Simulation summary

When CuAlTeS [Cc, monoclinic] is calculated with B3LYP, the magnetic moment is 0.0 μ_B/atom.